DFT results

Within DFT (r2SCAN), Al4ZrTi2O12 [R-3] is found to have a lattice constant a of 4.880 Å, a lattice parameter c of 27.00 Å, a mass density of 4.355 g/cm^3, an average nearest-neighbor distance of 1.871 Å, a shortest Zr nearest-neighbour distance of 2.112 Å and a longest Zr bond length in the first coordination shell of 2.112 Å.
Holes in Cs$_{2}$S$_{3}$ (dicesium trisulfide) [Cmc2$_{1}$] was studied in r2SCAN+SOC (remark: The undoped crystal's own electrons and holes change the coefficient by 10 μV/K or more up to 10¹⁸ per cm³ at 900 K, and the second set's often at heavier doping and lower temperature too. Those values hang on the gap, and on giving electrons and holes the same relaxation time. r2SCAN usually makes a gap too narrow. HSE06 gives these bands a gap of 2.41 eV; The holes are so heavy that they may hop rather than move in bands, which the calculation assumes), where its maximum PF/τ at 300 K equals 5.8 ×10¹⁰ W/(m K² s), its maximum PF/τ at 600 K equals 5.4 ×10¹⁰ W/(m K² s) and its maximum PF/τ at 900 K equals 4.3 ×10¹⁰ W/(m K² s).
Ba$_{3}$MnTa$_{2}$O$_{9}$ (barium manganese tantalate) [P$\bar{3}$m1] was studied in DFT (r2SCAN), where its maximum local magnetic moment equals 4.19 μB, its μ$_{0M}$ equals 0.00 T and its ferromagnetic stabilization energy relative to the lowest competing magnetic order equals -5 meV per magnetic atom.
TaZn [Cmme] was studied in DFT (r2SCAN), where its λ at the reflectance dip equals 460 nm and its reflectivity at the dip equals 48 %.
Within DFT (r2SCAN), MgPd7As2 [I4/mmm] is found to have a TCR at 300 K of 0.35 % per K, a 77 K resistivity of 2.5 μΩ·cm, a resistivity of a 8 nm nanowire along the most favorable of the three axes at 300 K of 33 μΩ·cm, a current-weighted average electron MFP ⟨ℓ⟩ at 300 K of 16 nm, a Drude relaxation time at 300 K of 21 fs and a Wiedemann–Franz electronic thermal conductivity at 300 K of 53 W/m-K.
Within r2SCAN shifted to the HSE06 gap, RaTi(AsO$_{4}$)$_{2}$ [C2/m] is found to have a photon energy at which the direct absorption coefficient reaches 1 μm⁻¹ of 4.82 eV, a computed absorption edge offset above E$_{g}$ of 0.41 eV, a photon energy at which the direct absorption coefficient reaches 10 μm⁻¹ of 5.13 eV, a direct absorption coefficient at 589 nm of 0.00 per μm and an ideal solar cell efficiency η (thickness L = 0.5 μm, direct absorption) of 0.0 %.
Within r2SCAN+rVV10, Pb$_{2}$ZrO$_{5}$ [P2$_{1}$/m] is found to have a volume of 14 Å³/atom.
Within DFT (r2SCAN), YAu$_{2}$Si [Pnma] is found to have a N(E$_{F}$) including spin-orbit coupling of 0.30 per eV per atom.
BiSb$_{3}$SeTe$_{5}$ [Cm] was studied in HISS, where its computed minimum vertical band gap equals 0.518 eV.
Ba$_{2}$Zn$_{2}$Sb$_{2}$O [P6$_{3}$/mmc] was studied in HSE06+SOC, where its undoped conductivity σ along lattice vector a divided by scattering time τ at 600 K equals 0.0017 ×10¹⁸ per Ω m s and its undoped conductivity σ along lattice vector a divided by scattering time τ at 900 K equals 0.049 ×10¹⁸ per Ω m s.
Within r2SCAN+rVV10, Ta2MoSe6 [C2/m] is found to have an average Bader charge of Ta of 1.76 e, an average Bader charge of Mo of 0.89 e and an average Bader charge of Se of -0.73 e.
Ca$_{2}$SnGeS$_{4}$ [P2/m] was studied in SevenNet-l3i5 (machine-learned potential), where its lowest Γ-point phonon frequency excluding acoustic modes (imaginary reported as negative) equals -69.60 cm⁻¹.
Within DFT (r2SCAN), the (010) surface of Ca3AlN3 [P21/c] (ending in 2 Ca over Ca, from the bulk band edges) is found to have a surface electron affinity (EA) of 0.0 eV.
CaY3 [P4/mmm] was studied in DFT (r2SCAN), where its nearest-neighbour Y–Y distance equals 3.56 Å and its nearest-neighbour Ca–Ca distance equals 3.69 Å.
Within r2SCAN+rVV10, C$_{17}$H$_{12}$Cl$_{5}$N$_{4}$Re [P$\bar{1}$] is found to have a distance between the nearest rhenium and chlorine atoms of 2.35 Å.
Ag$_{15}$Ge$_{2}$P$_{15}$N$_{32}$ [P1] was studied in r2SCANh, where its formation energy equals -0.2 eV/atom.
Cd$_\text{Te}$ in wurtzite cadmium telluride [P6$_{3}$mc] was studied in r2SCAN+rVV10 with HSE06 band edges, where its ε(2+/1+) − E$_{v}$ equals 0.85 eV, its E$_{c}$ − ε(2+/1+) equals 0.76 eV, its ε(1+/0) − E$_{v}$ equals 0.87 eV, its E$_{c}$ − ε(1+/0) equals 0.74 eV, its ε(0/1-) − E$_{v}$ equals 1.45 eV and its E$_{c}$ − ε(0/1-) equals 0.16 eV.
FePtNi$_{14}$ [Amm2] (under biaxial strain of -2.25% in the (100) plane) was studied in DFT-PBEsol, where its DOS within ~0.4 eV of E$_{F}$ equals 1.416 states/eV per atom, its spin polarization near the Fermi level equals -56.75 %, its largest on-site spin moment equals 2.675 μB, its elastic strain energy equals 16.97 meV/atom and its ⟨σ$_{∥}$⟩ (tension positive) equals -11.91 GPa.
Within r2SCAN+U+rVV10, FeBr$_{3}$ (ferric bromide) [R$\bar{3}$] is found to have an average phonon frequency of the Fe atoms of 174 cm⁻¹ and an average phonon frequency of the Br atoms of 114 cm⁻¹.
Within DFT (r2SCAN), CdO (cadmium(II) oxide) [P3m1] (remark: may be too low, without LO-TO splitting) is found to have a phonon cut-off frequency ν$_{max}$ of 474 cm⁻¹.
Within DFT (r2SCAN), Na$_{6}$AuF$_{12}$ [P$\bar{1}$] is found to have a volume of 14 Å³/atom.
the CuMnCrO$_{4}$ (011) surface [Imma] (terminated by half a layer of Mn, with Cu beneath) was studied in DFT (r2SCAN), where its local moment on the manganese atoms nearest the surface equals 3.77 μB.
CuMg2Nb2O8 [C2/c] was studied in r2SCAN+U, where its paramagnetic Curie–Weiss temperature equals 13 K.
Within r2SCAN with HSE06 band edges, H$_\text{i}$ in Cu$_{2}$MgSiS$_{4}$ [I$\bar{4}$2m] (at the chemical potential limit most favorable to the defect) is found to have a defect formation enthalpy with the Fermi energy at midgap of 1.90 eV.
Sr$_{3}$BCNCl$_{2}$ [Pnma] was studied in DFT (r2SCAN), where its volume equals 22 Å³/atom.
Within DFT (r2SCAN), LiY4Se5 [I4/m] is found to have an yttrium 4d density of states at the Fermi energy per eV per yttrium atom of 0.66 and a selenium 4p density of states at the Fermi energy per eV per selenium atom of 0.060.
Cu3PS4 [I-42m] was studied in DFT (r2SCAN), where its second-order elastic constant C$_{11}$ equals 122 GPa, its second-order elastic constant C$_{12}$ equals 70.3 GPa, its second-order elastic constant C$_{13}$ equals 74.5 GPa, its second-order elastic constant C$_{33}$ equals 119 GPa, its second-order elastic constant C$_{44}$ equals 51.5 GPa and its second-order elastic constant C$_{66}$ equals 49.3 GPa.
Within hybrid DFT (HSE06), Cr$_\text{Zr}$ in orthorhombic-I zirconium dioxide is found to have an ε(2+/1+) − E$_{v}$ of 0.21 eV, an E$_{c}$ − ε(2+/1+) of 5.16 eV, an ε(1+/0) − E$_{v}$ of 0.96 eV, an E$_{c}$ − ε(1+/0) of 4.42 eV, an ε(0/1-) − E$_{v}$ of 1.64 eV and an E$_{c}$ − ε(0/1-) of 3.74 eV.
Within DFT (r2SCAN), the CdSe(0001)/Na interface is found to have a specific interfacial energy of -2.69 J/m2.
Within DFT (r2SCAN), MgZn$_{3}$S$_{4}$ [Pm] is found to have an electric field gradient V$_{zz}$ at Mg of 0.21 ×10²¹ V/m², a Mg quadrupolar asymmetry parameter η$_{Q}$ of 0.96, a magnitude of the Mg quadrupole coupling constant of 1.02 MHz and a position of the highest-frequency peak in the magnesium NQR spectrum of 0.271 MHz.
Within HSE06+SOC, electrons in SrYCuTe2Se [Cmcm] is found to have a thermoelectric power at 300 K and a carrier density of 1e+18 cm⁻³ of -402 uV/K, a thermoelectric power at 300 K and a carrier density of 1e+19 cm⁻³ of -212 uV/K and a thermoelectric power at 300 K and a carrier density of 1e+20 cm⁻³ of -68 uV/K.
Ba$_{3}$BiO$_{6}$ [R$\bar{3}$] was studied in DFT (r2SCAN), where its mass density equals 6.44 g/cm^3.